{"formula": "hexagonal CuSiSm", "sg": "No. 194", "xc": "r²SCAN", "remark": "metallic, and in good metals electrons carry most of the heat", "B/G ratio": 1.81, "longitudinal sound velocity [km s⁻¹]": 4.97, "S-wave velocity VS [km s⁻¹]": 2.80, "mean sound velocity vm [km s⁻¹]": 3.12, "Debye temperature θD [K]": 345, "κL,min [W/m·K]": 0.81}